Computed values

* Ti3VSb2(PO4)6 (space group R3): r²SCAN+U zz component of the V electric-field-gradient tensor in its principal axis system -0.077 ×10²¹ V/m², V quadrupolar asymmetry parameter η_Q 0.09, magnitude of e²qQ/h at the V site 0.097 MHz, highest ν_NQR(V) 0.021 MHz
* Nb5MoC3N3 (space group P3m1, trigonal): PET-OMat-S (machine-learned potential) formation energy per atom -0.64 eV per atom
* Fe2CoAl (space group Immm): r²SCAN+DMFT at 600 K with a fixed double counting relative DMFT spectral weight of the magnetic ions at the poorer gap edge (taken as 0 for no gap or a gap set by a wide band) 0.00 %
* C26H38N4NiO4 (space group P-1, triclinic): r²SCAN+rVV10 E_above_hull 167 meV atom⁻¹, E_coh 4.62 eV per atom, ρ 1.47 g/cm^3
* Cu3Mn2O8 (space group P-1, triclinic): r²SCAN+U formation energy per atom -1.05 eV per atom
* Ca8PtN4 (space group F-43m, cubic): DFT-r2SCAN electron density-of-states effective mass 8.5 m_e, effective conduction band density of states (300 K) 6.2e+20 per cm³, energy offset of the second conduction band from the first 0.00 eV, effective mass of holes 0.83 m_e, hole DOS mass m_dh 0.66 m_e, N_V (300 K) 1.3e+19 per cm³
* PtAu3 (space group I4/mmm), (100) surface, 10.3 Å film: DFT-r2SCAN WF 5.34 eV
* SmNi2P2 (space group Fmmm, orthorhombic), +2% biaxial strain in the (001) plane: DFT-PBEsol lattice parameter a 5.578 angstrom, length of lattice vector b 5.585 angstrom, c-axis lattice parameter 9.239 angstrom, ρ 7.608 g/cm^3, average nearest-neighbour interatomic distance 2.426 angstrom, minimum first-shell coordination distance d_min of Ni 2.276 angstrom
* ThUCu4Si4 (space group P4/mmm, tetragonal), point defect N_{i}: DFT-r2SCAN binding energy of a single interstitial N atom 0.32 eV, ΔV on adding one N atom 4.8 Å3, difference in total cell magnetic moment (with minus without one interstitial N atom) 0.16 μB
* amorphous silicon zinc lanthanum oxide (Zn/(Si+Zn+La) = 0.27, La/(Si+Zn+La) = 0.15): DFT-r2SCAN (remark: a learned potential made the glass) static relative permittivity 8.754
* Mg2Sc2O5 (space group P2/m, monoclinic): DFT-r2SCAN ρ 3.56 g/cm^3, E_hull (compound itself excluded from the hull) 64 meV atom⁻¹, E_coh 6.25 eV per atom
* Tl3ThBr7 (space group Cm, monoclinic), Br 3d core level, reference: BiOBr, in space group 129: DFT-r2SCAN binding energy relative to the valence band maximum 66.87 eV, XPS binding energy shift 0.57 eV, initial-state CLS 0.22 eV, BE shift due to core-hole screening 0.35 eV
* Mg2Ga2S5, sheet, two layers, turned 180°, S over S: HSE06+D3 EA 3.60 eV
* ordered MnS0.2Se0.6Te0.2 (space group R3m, rhombohedral), on the lattice of Zn5SSe3Te: DFT (LDA) average DOS within approximately ±0.2 eV of the Fermi level 0.617 states/eV per atom, spin polarization near E_F -43.65 %, highest spin moment of any atom 4.639 μB
* CaCu2ZnO4 (space group P42/mmc): DFT-r2SCAN energy of the lowest non-altermagnetic order relative to the lowest altermagnetic order -47.9 meV per magnetic atom
* Ti2FeIn (space group P4/mmm, tetragonal): DFT-r2SCAN nearest-neighbour bond length d(Ti–Fe) 2.62 angstrom, nearest-neighbour bond length d(Ti–In) 2.95 angstrom
* LaMo6S8 (space group R-3, rhombohedral): DFT-r2SCAN average on-site IFC (La) 68 N/m, average on-site IFC (Mo) 327 N/m, average on-site IFC (S) 155 N/m
* Al2Se2S (space group Imm2, orthorhombic), at 300 K: r²SCAN+rVV10 size of cubic forces relative to harmonic forces in per cent for classical thermal motion 17, percent of heat-carrying phonon scattering due to four-phonon processes 11, percent of lattice heat conduction due to interband phonon tunneling 0.00
* Ag2MgGeSe2S2 (space group C2, monoclinic): DFT-HSE06 calculated VBM–CBM gap 1.58 eV
* BeZnS2 (space group P-4m2, tetragonal): PET-OMat-S+D3(BJ) (machine-learned potential) volume per atom 16.6 A^3/atom
* SrMg2H6 (space group P-31m, trigonal): HISS single-crystal elastic constant C33 60.50 GPa, single-crystal elastic constant C44 25.63 GPa, ν_H 0.257, longitudinal sound velocity v_l (polycrystalline) 5.927 km/s, polycrystalline shear wave velocity 3.391 km/s, Θ_D (elastic) 477.9 K
* P-4m2 Ga2AsP(112) [zincblende (110)] on I-42d ZnGeAs2(110), coincidence cell 2: DFT-HSE06 (remark: not checked against measurements) E_v(Ga2AsP) - E_v(ZnGeAs2) -0.30 eV, E_c(Ga2AsP) - E_c(ZnGeAs2) 0.42 eV
* monoclinic ScOF (space group P21/c): DFT-r2SCAN ρ 3.87 g/cm^3, E_hull (compound itself excluded from the hull) -28 meV atom⁻¹, E_coh 6.64 eV per atom
* Ba3PtO6 (space group C2/m, monoclinic): DFT-r2SCAN (remark: elastically unstable) elastic constant C46 -13.4 GPa